First-principles data

Q: What does LDA give for monoclinic As2Te3?
A: The cell volume (Z = 4) is 536.6 Å³.

Q: What does r2SCAN give for Cu3VY2 in R-3m?
A: The cell volume (hexagonal axes, Z = 3) is 322.8 Å³ and the volume per atom is 17.93 Å³.

Task: estimate the PBEsol result for SbGa3NAs3 in Pm.
Answer: cell volume 164.6 Å³, number of formula units Z 1 and volume per atom 20.58 Å³

Task: estimate the r2SCAN+D4 result for Sc2TeI2 in R-3m.
Answer: cell volume (hexagonal axes) 460.8 Å³ and number of formula units Z 3

Q: What does PBEsol give for Cu?
A: The cell volume is 45.44 Å³ and the number of atoms in the cell is 4.

Task: estimate the PBE result for SiC in P3m1.
Answer: cell volume (Z = 5) 104.9 Å³

Task: estimate the r2SCAN result for V13O16 in I-43m.
Answer: cell volume (Z = 2) 591.0 Å³

Q: What does r2SCAN give for Ho2MgTiO6 in P21?
A: The cell volume is 223.2 Å³ and the number of atoms in the cell is 20.

Q: What does GFN1-xTB (tight binding) give for Mo3WS8 in Cm (remark: doubtful: it relaxed to a cell whose proportions differ from the given one's by over 8%)?
A: The cell volume is 418.3 Å³ and the number of atoms in the cell is 24.

Q: What does PBEsol give for PbSn2In3La2 in Pmmm?
A: The cell volume is 220.1 Å³ and the number of atoms in the cell is 8.

Task: estimate the PET-MAD-S 1.6+D3(BJ) (machine-learned potential) result for Hf2S4BrCl3 in P1.
Answer: cell volume 239.7 Å³ and number of atoms in the cell 10

Task: estimate the HSE06 result for SnS2 in Fd-3m.
Answer: cell volume 1132 Å³ and number of formula units Z 16

Task: estimate the PBE result for Y2ZnSe4 in I-42m.
Answer: cell volume (Z = 2) 392.8 Å³

Task: estimate the r2SCAN result for Rh2YB6 in Immm.
Answer: cell volume (18 atoms) 180.4 Å³ and volume per atom 10.02 Å³

Task: estimate the PBEsol result for Ge3C in P-3m1.
Answer: cell volume 139.9 Å³ and number of atoms in the cell 8

Q: What does SevenNet-0 (machine-learned potential) give for Au5CuSn6 in P-31m?
A: The cell volume (12 atoms) is 277.6 Å³.